Computed values

We ran r²SCAN on CsNaCuS3 [C2] and found that its volume of the unit cell (24 atoms) is 740.6 Å³.
When Hf2Ti3Rh [R-3m] is calculated with SevenNet-l3i5 (machine-learned potential), the unit-cell volume (hexagonal axes) is 326.8 Å³ and the number of formula units Z is 3.
We ran r²SCAN on ScTi4N4 [C2/m] and found that its unit cell volume is 393.1 Å³ and its number of formula units Z is 4.
We ran optB86b-vdW on SrMgZnN2 [I4mm] and found that its unit cell volume is 161.9 Å³, its number of atoms in the cell is 10 and its volume per atom is 16.19 Å³.
When In2SnTeO8 [Cmmm] is calculated with MACE-MPA-0+D3(BJ) (machine-learned potential), the unit cell volume is 304.3 Å³, the number of atoms in the cell is 24 and the volume per atom is 12.68 Å³.
We ran r²SCAN on SrHfPd2 [P4/mmm] and found that its volume of the unit cell is 86.64 Å³, its number of formula units Z is 1 and its volume per atom is 21.66 Å³.
We ran BEEF-vdW on Hg7S2Te5 [R3m] and found that its volume of the conventional unit cell (hexagonal axes, 42 atoms) is 1481 Å³ and its volume per atom is 35.26 Å³.
When KCl2 [C2/m] is calculated with r²SCAN, the unit cell volume (12 atoms) is 384.0 Å³.
We ran LDA on Sc4RuPd2Zn [R-3m] and found that its unit cell volume (hexagonal axes, 24 atoms) is 397.5 Å³.
When Ta5Pt [C2/m] is calculated with EAM (force field), the cell volume (12 atoms) is 214.0 Å³.
When ordered Hg0.25Zn0.75S [Cm] is calculated with GGA-PBEsol, the volume of the conventional unit cell is 330.6 Å³ and the number of atoms in the cell is 16.
We ran GGA-PBE on LiBa3N [P63/mmc] and found that its cell volume (Z = 2) is 405.8 Å³ and its volume per atom is 40.58 Å³.
We ran r2SCAN+U on CrTiO4 [I41md] and found that its unit cell volume is 239.3 Å³ and its number of formula units Z is 4.
When Ga3Al2P4N [R3m] is calculated with HSE, the volume of the unit cell (hexagonal axes) is 557.8 Å³ and the number of atoms in the cell is 30.
When Li8AuCd3 [Cm] is calculated with r²SCAN, the volume of the unit cell is 418.3 Å³ and the number of formula units Z is 2.
When In3AlGaP5 [Cm] is calculated with GGA-PBEsol, the conventional cell volume is 463.8 Å³, the number of atoms in the cell is 20 and the volume per atom is 23.19 Å³.
When Zr5Sn3N [P63/mcm] is calculated with r²SCAN, the volume of the unit cell (Z = 2) is 357.5 Å³.
When AgSnBi [R-3m] is calculated with GGA-PBEsol, the unit cell volume (hexagonal axes, 18 atoms) is 504.0 Å³ and the volume per atom is 28.00 Å³.
When HfWTa2Si4 [Pm] is calculated with GGA-PBEsol, the conventional cell volume (8 atoms) is 121.8 Å³ and the volume per atom is 15.23 Å³.
When DyPdSn [Pnma] is calculated with r²SCAN, the volume of the unit cell is 262.7 Å³ and the number of atoms in the cell is 12.
We ran r²SCAN on Sc4ZrRh [C2/m] and found that its conventional cell volume (Z = 2) is 260.3 Å³ and its volume per atom is 21.69 Å³.
We ran PET-MAD-S 1.6 (machine-learned potential) on GaGe5 [P-3m1] (remark: doubtful: it relaxed to a cell whose proportions differ from the given one's by over 8%) and found that its unit cell volume is 113.6 Å³ and its number of atoms in the cell is 6.
We ran r²SCAN on Ti4WRu3 [P4/mmm] and found that its unit cell volume (8 atoms) is 118.3 Å³.
We ran r²SCAN on orthorhombic CaTiO3 [Pnma] and found that its conventional cell volume (20 atoms) is 222.8 Å³.
When antifluorite Li2S [Fm-3m] is calculated with rVV10, the volume of the conventional unit cell is 184.7 Å³ and the number of atoms in the cell is 12.
When Sr2CdSb2 [Cmc21] is calculated with r²SCAN, the unit-cell volume is 682.1 Å³ and the number of atoms in the cell is 20.
We ran PET-OMat-S (machine-learned potential) on Zr5GaSn2 [I4/mcm] and found that its unit-cell volume (32 atoms) is 694.1 Å³.
When Ag2VO4 [P-1] is calculated with r²SCAN, the cell volume V is 217.4 Å³, the number of atoms in the cell is 14 and the volume per atom is 15.53 Å³.
When ordered Cu3In0.5Al0.5 [P-6m2] is calculated with r2SCAN+D4, the volume of the conventional unit cell is 102.4 Å³ and the number of atoms in the cell is 8.
We ran HISS on YbPd3B [Pm-3m] and found that its unit cell volume (Z = 1) is 78.60 Å³ and its volume per atom is 15.72 Å³.
We ran GGA-PBEsol on TiTaNb2 [P4mm] and found that its volume of the conventional unit cell (4 atoms) is 68.99 Å³ and its volume per atom is 17.25 Å³.
When Al5WCo4 [P4/mmm] is calculated with PET-OMat-S (machine-learned potential), the cell volume (Z = 1) is 123.5 Å³ and the volume per atom is 12.35 Å³.